{"formula": "Cu15Al4", "sg": "P4/mmm", "xc": "r2SCAN", "unit cell volume [Å³]": 233.8, "number of atoms in the cell": 19, "volume per atom [Å³]": 12.31}
{"formula": "tetragonal Cu4Ni3", "sg": "#139", "xc": "PBEsol", "unit cell volume [Å³]": 152.3, "number of formula units Z": 2, "volume per atom [Å³]": 10.88}
{"formula": "hexagonal HgTe", "sg": "#186", "xc": "PBEsol", "unit cell volume (Z = 4) [Å³]": 277.1}
{"formula": "orthorhombic WY2Ba3O9", "sg": "#71", "xc": "r2SCAN", "unit cell volume [Å³]": 932.4, "number of atoms in the cell": 60}
{"formula": "tetragonal Al5CuRh4", "sg": "#123", "xc": "r2SCAN", "unit cell volume (Z = 1) [Å³]": 131.6}
{"formula": "Mg2Sc2Te5", "sg": "Cm", "xc": "r2SCAN+rVV10", "unit cell volume (Z = 16) [Å³]": 4270}
{"formula": "orthorhombic CoRh", "sg": "#38", "xc": "PBEsol", "unit cell volume (12 atoms) [Å³]": 145.4}
{"formula": "monoclinic Ag2Ba4O", "sg": "#11", "xc": "r2SCAN", "unit cell volume [Å³]": 556.9, "number of atoms in the cell": 14}
{"formula": "ZrSi3C4", "sg": "P3m1", "xc": "MACE-MPA-0 (machine-learned potential)", "unit cell volume (16 atoms) [Å³]": 191.8}
{"formula": "tetragonal Cu2BaGeS4", "sg": "#121", "xc": "r2SCAN", "unit cell volume [Å³]": 343.2, "number of atoms in the cell": 16}
{"formula": "orthorhombic MoV2Si", "sg": "#40", "xc": "r2SCAN", "unit cell volume [Å³]": 214.3, "number of formula units Z": 4}
{"formula": "B1 MgO", "xc": "PET-OMat-S (machine-learned potential)", "unit cell volume (8 atoms) [Å³]": 77.13}
{"formula": "cubic AgPtLi", "sg": "#216", "xc": "r2SCAN", "unit cell volume [Å³]": 228.7, "number of atoms in the cell": 12}
{"formula": "hexagonal Ni2SeS", "sg": "#187", "xc": "PBEsol", "unit cell volume [Å³]": 55.07, "number of formula units Z": 1}
{"formula": "PbFCl-type ZrOS", "xc": "r2SCAN", "unit cell volume (Z = 2) [Å³]": 82.68}
{"formula": "Mn2NiCu", "sg": "R3m", "xc": "r2SCAN", "unit cell volume (hexagonal axes, Z = 3) [Å³]": 128.4}
{"formula": "tetragonal TiCaS3", "sg": "#99", "xc": "SevenNet-0 (machine-learned potential)", "unit cell volume (Z = 1) [Å³]": 119.1}
{"formula": "cubic IrLiK2F6", "sg": "#225", "xc": "r2SCAN", "unit cell volume [Å³]": 524.0, "number of atoms in the cell": 40}
{"formula": "triclinic Cd3Hg8CuTe12", "sg": "#1", "xc": "r2SCAN+rVV10", "unit cell volume [Å³]": 806.4, "number of atoms in the cell": 24, "volume per atom [Å³]": 33.60}
{"formula": "tetragonal Ni8W", "sg": "#139", "xc": "LDA", "unit cell volume (18 atoms) [Å³]": 190.2}
{"formula": "hexagonal MoNbS2Se2", "sg": "#187", "xc": "GFN1-xTB (tight binding)", "unit cell volume [Å³]": 106.5, "number of atoms in the cell": 6}
{"formula": "IrPtAl2", "sg": "Pmmm", "xc": "PBEsol", "unit cell volume (Z = 1) [Å³]": 55.43}
{"formula": "rock-salt KCl", "sg": "#225", "xc": "PBE", "unit cell volume [Å³]": 259.9, "number of formula units Z": 4}
{"formula": "tetragonal NbZrHfAlO8", "sg": "#82", "xc": "r2SCAN", "unit cell volume [Å³]": 252.9, "number of formula units Z": 2}